Simulation summary

1. tetragonal Ti₂MoCu in P4/mmm: r2SCAN meta-GGA unit cell volume 60.28 Å³, number of formula units Z 1, volume per atom 15.07 Å³
2. orthorhombic Sr₃Pd₂O₅ in Immm: r2SCAN+rVV10 unit cell volume (20 atoms) 290.0 Å³
3. monoclinic HSbS₂ in C2/m: HSE06+D3(BJ) unit cell volume (Z = 4) 313.6 Å³
4. huntite-type ErAl₃(BO₃)₄: r2SCAN meta-GGA unit cell volume (hexagonal axes) 534.6 Å³, number of atoms in the cell 60
5. trigonal CoNi₂Pd in P3m1: DFT (PBEsol) unit cell volume (Z = 1) 46.62 Å³
6. LiInI in C2/m: r2SCAN+rVV10 unit cell volume 685.0 Å³, number of formula units Z 8
7. rhombohedral TiNb₂Pt₄Al in R3̄m: PET-OMat-S (machine-learned potential) unit cell volume (hexagonal axes) 392.9 Å³, number of atoms in the cell 24
8. rhombohedral ordered AlP₀.₇₅Sb₀.₂₅ in R3m: GFN1-xTB (tight binding) unit cell volume (hexagonal axes) 532.3 Å³, number of atoms in the cell 24, volume per atom 22.18 Å³
9. monoclinic In₃Ga₃P₂As₄ in Cm: optB88-vdW unit cell volume 623.3 Å³, number of formula units Z 2, volume per atom 25.97 Å³
10. ZnHfN2 in C2/m: r2SCAN meta-GGA unit cell volume (8 atoms) 98.80 Å³
11. triclinic PbLa₃W₆O₂₄ in P1: HSE06 hybrid DFT unit cell volume 1028 Å³, number of formula units Z 2, volume per atom 15.12 Å³
12. TaO2 in I41/amd: r2SCAN meta-GGA unit cell volume (Z = 4) 141.5 Å³, volume per atom 11.79 Å³
13. Ba6AsP2Cl3 in C2/m: r2SCAN+rVV10 unit cell volume 843.6 Å³, number of formula units Z 2
14. rhombohedral HfTiSnS₆ in R3̄: rev-vdW-DF2 unit cell volume (hexagonal axes) 1166 Å³, number of atoms in the cell 54, volume per atom 21.60 Å³
15. trigonal VWS₃Te in P3m1: PBE+D3(BJ) unit cell volume (6 atoms) 110.1 Å³
16. tetragonal Mg₄ScTi₃Rh₄Pt₄ in P4̄2m: r2SCAN meta-GGA unit cell volume (16 atoms) 244.7 Å³
17. rhombohedral ZrSHBr in R3m: SevenNet-l3i5+D3(BJ) (machine-learned potential) unit cell volume (hexagonal axes, Z = 3) 221.2 Å³, volume per atom 18.43 Å³
18. orthorhombic In₂Al₃P₃S₃ in Pmm2: r2SCAN meta-GGA unit cell volume 255.6 Å³, number of formula units Z 1
19. cubic MnPd₂Cu in Fm3̄m: HSE06 hybrid DFT unit cell volume (16 atoms) 231.4 Å³
20. cubic Sc₄CuAu₃ in Im3̄m: DFT (PBEsol) unit cell volume (16 atoms) 293.5 Å³
21. orthorhombic Rb₂MgHF₃ in Immm: r2SCAN meta-GGA unit cell volume (14 atoms) 227.6 Å³, volume per atom 16.26 Å³
22. GeI2 in R-3m: rVV10 unit cell volume (hexagonal axes, Z = 3) 330.7 Å³, volume per atom 36.75 Å³
23. tetragonal WSi2 in I4/mmm: PET-OMAD-S (machine-learned potential) unit cell volume 80.26 Å³, number of formula units Z 2
24. cubic AuSn₂ in Fm3̄m: rSCAN unit cell volume 305.1 Å³, number of formula units Z 4, volume per atom 25.42 Å³